Calculated properties

Task: estimate the r2SCAN+rVV10 result for C4H16Cd2O15S in C2/c.
Answer: average Bader volume per Cd atom 14.3 Å3, average Bader volume per H atom 2.9 Å3, average Bader volume per C atom 6.2 Å3, average Bader volume per O atom 16.5 Å3 and average Bader volume per S atom 3.5 Å3